Simulation summary

## rhombohedral OsAg2Br6 (space group R-3)
r2SCAN results
net magnetic moment μ: 0.00 Bohr magnetons per atom